cesium hexachlorocerate(IV) [#87] was studied in GGA-PBE, where its calculated density equals 3.07 g/cm^3 and its cohesive energy (E_coh) equals 3.70 eV atom⁻¹.
Within r²SCAN, WScB₄ [#71] is found to have a calculated density of 8.31 g/cm^3, a cohesive energy (E_coh) of 6.80 eV atom⁻¹ and a density of states at the Fermi level of 0.27 per eV per atom.
Ca2Pd2Zn [Immm] was studied in r²SCAN, where its calculated density equals 5.61 g/cm^3, its cohesive energy (E_coh) equals 3.47 eV atom⁻¹ and its density of states at the Fermi level equals 0.40 per eV per atom.
Rb2GeF6 [P-3m1] was studied in GGA-PBE, where its calculated density equals 3.85 g/cm^3, its energy relative to the most stable decomposition products equals 10 meV per atom and its cohesive energy (E_coh) equals 4.10 eV atom⁻¹.
GaZnSc₆ [#187] was studied in r²SCAN, where its calculated density equals 3.97 g/cm^3, its energy relative to the most stable decomposition products equals 47 meV per atom, its cohesive energy (E_coh) equals 3.82 eV atom⁻¹ and its density of states at the Fermi level equals 0.83 per eV per atom.
Within r²SCAN, NiRb₂As₂ [#62] is found to have a calculated density of 4.17 g/cm^3, an energy relative to the most stable decomposition products of 12 meV per atom and a cohesive energy (E_coh) of 2.88 eV atom⁻¹.
Fe₂LuCP [#63] was studied in r²SCAN, where its calculated density equals 8.92 g/cm^3, its cohesive energy (E_coh) equals 5.53 eV atom⁻¹ and its density of states at the Fermi level equals 0.456 per eV per atom.
TiCrO₄ [#65] was studied in GGA-PBE, where its calculated density equals 4.45 g/cm^3, its energy relative to the most stable decomposition products equals 60 meV per atom, its cohesive energy (E_coh) equals 6.07 eV atom⁻¹ and its density of states at the Fermi level equals 0.23 per eV per atom.
Within r²SCAN, MoRu [P4/mmm] is found to have a calculated density of 11.22 g/cm^3, a cohesive energy (E_coh) of 5.87 eV atom⁻¹ and a density of states at the Fermi level of 1.04 per eV per atom.
Cs₂IBrF₂ [#107] was studied in r²SCAN, where its calculated density equals 4.29 g/cm^3, its energy relative to the most stable decomposition products equals 47 meV per atom and its cohesive energy (E_coh) equals 2.92 eV atom⁻¹.
Within r²SCAN, Lu₂O₂Te [#139] is found to have a calculated density of 9.36 g/cm^3 and a cohesive energy (E_coh) of 6.48 eV atom⁻¹.
Al₂Be₁₈C₉N₂ [#160] was studied in r²SCAN, where its calculated density equals 2.61 g/cm^3 and its cohesive energy (E_coh) equals 5.39 eV atom⁻¹.